Calculated properties

r²SCAN run on Ga5Ag5Ca2 in Pmmm, orthorhombic finished: interband imaginary permittivity ε″ at 3 eV = 10, interband imaginary permittivity ε″ at 5 eV = 4.9
r²SCAN run on VRe in P21/m, +4.5% shear strain between [010] and [100] finished: mean NN distance = 2.561 Å, distance from rhenium to the closest atom in its first coordination shell = 2.561 Å, d_max from Re to its first coordination shell = 3.097 Å
r²SCAN run on GaSc3O6 in Cmc21, orthorhombic finished: elastic stiffness C44 = 64.7 GPa, elastic stiffness C55 = 62.4 GPa, elastic stiffness C66 = 32.6 GPa
HSE06 + spin-orbit coupling run on Ca6Te5Se in C2/m, monoclinic, CB electrons finished: Seebeck coefficient at 900 K and a carrier concentration of 1e+18 cm⁻³ = -621 μV K⁻¹, Seebeck coefficient at 900 K and a carrier concentration of 1e+19 cm⁻³ = -423 μV K⁻¹, Seebeck coefficient at 900 K and a carrier concentration of 1e+20 cm⁻³ = -230 μV K⁻¹, Seebeck coefficient at 900 K and a carrier concentration of 1e+21 cm⁻³ = -75 μV K⁻¹
r2SCAN, Reuss's bound at 300 K run on L12 CuNi3 finished: Reuss bulk modulus K_R at 300 K (r2SCAN) = 193.9 GPa
PBEsol+DMFT run on MoTiZrO6 in Cm, monoclinic, constrained to the HfZrMoO6 lattice finished: highest long-lived on-site d-electron moment in the paramagnetic (PM) phase = 1.756 μ_B, largest instantaneous d-shell magnetic moment = 2.182 μ_B
r2SCAN+rVV10 run on C26H29NO6 in P1, triclinic finished: V_zz(N) = -4.42 ×10²¹ V/m², EFG asymmetry parameter η at the N site = 0.12, unsigned quadrupole coupling constant (QCC) of N = 2.18 MHz, highest N NQR frequency = 1.70 MHz
r2SCAN+rVV10 run on Fm-3m NiSi2(110) on P63/mmc Ti2InN(0001) finished: work of separation W_sep = 4.34 J/m2, minimum distance across the interface d_min = 2.41 Å, contact potential difference Φ(NiSi2) − Φ(Ti2InN) = -0.17 eV
r2SCAN+rVV10 shifted to the HSE06 gap run on AuZnRbS2 in Cmme, orthorhombic finished: long-wavelength index of refraction = 2.30, high-frequency dielectric constant ε_∞ = 5.30, n at 589 nm = 2.45, long-wavelength birefringence = 0.225, birefringence Δn at 589 nm = 0.355, direct absorption onset at α = 1 μm⁻¹ = 2.84 eV
r2SCAN shifted to the HSE06 gap run on Zn3P2 in Ia-3 finished: linear absorption coefficient (direct transitions, 589 nm) = 2.2 per μm, theoretical maximum power conversion efficiency of a 0.5 μm thick solar cell from direct absorption = 10.3 %
r²SCAN run on Ir5Hf4Y in P4/mmm, tetragonal finished: d_NN(Hf–Ir) = 2.73 Å, d_NN(Y–Ir) = 3.13 Å
PBEsol run on Cu2Ag4Ni in I4/mmm, tetragonal (remark: without LO-TO splitting) finished: top zone-centre optical mode = 249 1/cm
HSE06 run on CdCa2SeO6 in R-3, rhombohedral finished: softest optical mode frequency at q = 0 (negative if unstable) = 128.2 1/cm
HSE06 run on Sc2O2S in Fddd finished: computed smallest direct gap = 3.73 eV, computed fundamental gap including spin–orbit effects = 3.71 eV
r2SCAN+U run on LiNiPO4 in Cmcm finished: net magnetization = 0.00 Bohr magnetons per atom
r²SCAN run on Ni6Y2B in Fm-3m, cubic finished: saturation magnetization = 0.10 T, spin polarization ratio at the Fermi level = 53 %
r2SCAN+U run on MnSb3P4O16 in Pm, monoclinic finished: saturation magnetization = 0.16 T, spin polarization ratio at the Fermi level = 64 %
r²SCAN run on SiO2 in P21/c, -2.25% biaxial strain in the (100) plane, other dimensions held finished: softest optical mode frequency at q = 0 (negative if unstable) = 26.94 1/cm
SevenNet-0 (machine-learned potential) run on Co4MnNi3B4 in Amm2 finished: mean atomic volume = 8.8 Å³ per atom
r2SCAN+rVV10 run on P42/mnm ZnSb2O6(100)/F-43m BP(110) interface finished: work of separation W_sep = 3.83 J/m2, minimum distance across the interface d_min = 1.44 Å, interface dipole potential step ΔV = 0.538 eV
r2SCAN+rVV10 run on C18H20CuN6O14 in P-1, triclinic finished: V_zz(Cu) = -8.65 ×10²¹ V/m², EFG asymmetry parameter η at the Cu site = 0.41, unsigned quadrupole coupling constant (QCC) of Cu = 46.0 MHz, highest Cu NQR frequency = 23.6 MHz
r²SCAN run on Gd3LaS6 in P21/m, monoclinic finished: electron effective mass for density of states calculations = 0.85 m0, N_C (300 K) = 2e+19 cm⁻³, energy separation to the next conduction band of the same spin = 0.53 eV, hole effective mass = 0.77 m0, effective hole mass for density of states calculations = 0.96 m0, effective density of states in the valence band at 300 K = 2.4e+19 cm⁻³
r2SCAN+rVV10 run on I41/amd TaBO4(110)/P4/nmm SrTiN2(001) interface finished: work of separation W_sep = 0.521 J/m2, minimum distance across the interface d_min = 2.65 Å, interface dipole potential step ΔV = 2.33 eV
r²SCAN run on spinel Rh2MgO4 finished: absolute ratio of negative- to positive-Grüneisen mode contributions to thermal expansion at 300 K, calculated with r²SCAN = 7 %, mean linear thermal expansion coefficient at 300 K within the full quasi-harmonic approximation (r2SCAN) = 4.6 ppm/K
r²SCAN run on Ca3B2N4 in Pnnm, orthorhombic, 300 K finished: cubic force at classical thermal amplitudes (% of harmonic) = 16, percentage contribution of four-phonon processes to the scattering of heat-carrying phonons = 11, coherence contribution to lattice thermal conductivity in percent = 39
r²SCAN run on TlB3O6 in C2, monoclinic finished: computed SOC-corrected minimum direct gap = 2.51 eV
r2SCAN+rVV10 run on La5BaS6 in C2/m, monoclinic finished: unscreened free-carrier plasma energy ħω_p = 4.63 eV, smallest principal Drude plasma energy ħω_p = 4.47 eV, energy of the lowest plasmon mode = 11.45 eV, −ε_1/ε_2 at 633 nm = 0.69, solar-weighted absorptance of an optically thick sample = 42 %, visible light transmittance of a 10 nm film = 76 %
r2SCAN-L run on SnGeSi8C2 in Cm finished: electronic density of states near the Fermi level (within about 0.4 eV) = 0.149 states/eV per atom
r²SCAN run on Al4Co3Fe in P4/mmm, tetragonal finished: computed bandgap = 0.00 eV
r2SCAN+U+rVV10 run on Cr3Cl5F in Cmmm, orthorhombic finished: computed bandgap = 1.76 eV
PET-MAD-S 1.6 (machine-learned potential) run on InGaAl3Sb5 in R3m finished: softest optical mode frequency at q = 0 (negative if unstable) = 30.83 1/cm
sX-LDA run on beta-GaS in P63/mmc finished: softest optical mode frequency at q = 0 (negative if unstable) = 27.30 1/cm